Calculated properties

Crystal, Space group, Case, Method, Result, observed
Si2CGe, Pmc21, "-1.5% (100) biaxial strain, out-of-plane dimension fixed", PBEsol, "density of states within about 0.2 eV of the Fermi level 0.069 states/eV per atom; energy relative to the unstrained cell 7.095 meV/atom; mean in-plane stress, positive in tension -5.211 GPa", -
RbYS2, P63/mmc, -, HSE06, lowest optical phonon at the zone centre (negative if imaginary) 45.18 cm⁻¹, -
L21 Fe2MnSi, -, (110)-plane biaxial strain: +0.8%, HSE06, net moment 2.21 μB per atom, "unstrained Fe2MnSi (L2_1, Fm-3m): saturation moment per atom 0.44 μB"
RhK2F6, P-3m1, -, r2SCAN, vibrational free energy (50 K) 44 meV/atom; vibrational free energy (100 K) 40 meV/atom; vibrational free energy (200 K) 24 meV/atom; vibrational free energy (298 K) -2 meV/atom; vibrational free energy (600 K) -123 meV/atom; vibrational free energy (1000 K) -340 meV/atom, -
Bi3CeTl4S8, R-3m, -, r2SCAN+rVV10, largest spin moment within a sphere 0.97 μB, -
Mg7Al13, P-3m1, -, r2SCAN, absorption of a small sphere in water (400 to 700 nm) 5.0 μm²/μm³; absorption of a small sphere in water (700 to 1350 nm) 1.4 μm²/μm³, -
Sn16In31WS16, P2, -, HSE06, theoretical band gap 0.00 eV, -
CaBi2MnO6, R3, -, r2SCAN+U, net moment 0.00 μB per atom, -
AlGaIr2Ta2Li2, P-4m2, -, r2SCAN, field gradient's asymmetry (Al) 0.00; quadrupole coupling size (Al) 0.220 MHz; highest NQR line (Al) 0.066 MHz, -
RbBBr3, Pnnm, -, HSE06, theoretical least direct gap 5.42 eV; theoretical band gap with spin-orbit coupling 5.23 eV, -
AuLaBaS3, Pnma, -, r2SCAN+rVV10, nearest neighbours (Au–S) 2.41 Å; nearest neighbours (La–S) 2.92 Å; nearest neighbours (Ba–S) 3.17 Å, -
CsAlF4·2H2O, C2/c, -, r2SCAN, isochoric specific heat at 298 K 0.666 J/(g K), -